First-principles data

| compound | space group | method | conventional cell volume (10 atoms) [Å³] |
|---|---|---|---|
| Ta3W2 intermetallic | No. 139 | DFT-HSE06 | 170.6 |